Calculations on rhombohedral HgZrO3 in R-3c, No. 167 with r²SCAN yield a crystallographic density Dx of 8.50 g cm⁻³ and an atomisation energy per atom of 5.25 eV per atom.

Calculations on orthorhombic BeFe2O4 in Pnma, No. 62 with r2SCAN+U yield a max. atomic moment of 3.98 Bohr magnetons, a Js of 0.00 T and a lowest energy among non-FM spin configurations, referenced to FM of -139 meV per magnetic atom.